DFT results

Crystal; Space group; Functional; Remark; K/G; Compressional wave velocity [km s⁻¹]; S-wave velocity V_S [km s⁻¹]; Mean sound velocity v_m [km s⁻¹]; Debye temperature [K]; Glass limit of κ_lat [W m⁻¹ K⁻¹]
AgCuF6; R-3; r²SCAN; -; 1.09; 3.87; 2.49; 2.73; 351; 0.92
DyZnTl; P63/mmc; r²SCAN; metallic, and in good metals electrons carry most of the heat; 1.51; 3.59; 2.13; 2.36; 248; 0.55
Sc3Cu8Ga; R3m; r²SCAN; metallic, and in good metals electrons carry most of the heat; 2.61; 5.14; 2.59; 2.91; 357; 0.98
Th2Au intermetallic; I4/mcm; r²SCAN; metallic, and in good metals electrons carry most of the heat; 3.43; 2.98; 1.37; 1.54; 151; 0.35